DFT results

LiMoOsAl (F-43m), -2.4% biaxial strain in the (001) plane by GGA-PBEsol → lowest optical phonon at the zone centre (negative if imaginary) 192.2 cm⁻¹
orthorhombic Sr2ZnP2 (Cmc21) by r²SCAN → powder d 5.45 pm/V, largest d with pump and harmonic polarised alike 10.4 pm/V, Miller ratio 0.014 pm/V